Within DFT (r2SCAN), a random alloy of CaAuZn (space group Imma) is found to have a mixing enthalpy ΔH_mix of -66.2 meV/atom, a regular-solution interaction parameter of -0.397 eV per shared site, a ρ_calc of 7.83 g/cm3 and an excess volume over the linear Vegard interpolation between end members of -0.6 %.
Within DFT (r2SCAN), a random alloy of Pd0.5Zn0.5Cu (space group Pm-3m) (remark: The cell didn't keep the structure that is given, since its atoms lie 0.38 Å (rms) from their sites and it was strained by 12%, so its values are those of a distorted form) is found to have a mixing enthalpy ΔH_mix of -72.1 meV/atom, a regular-solution interaction parameter of -0.577 eV per shared site, a ρ_calc of 9.66 g/cm3 and an excess volume over the linear Vegard interpolation between end members of 2.1 %.